Calculated properties

With r2SCAN, we obtain for a randomly mixed alloy of InGaN (In fraction 0.367) (P6_3mc, No. 186) a mixing energy of 44.8 meV/atom, an interaction parameter of 0.386 eV per shared site, a density of 6.50 g/cm³ and a volume above Vegard's law of -0.1 %.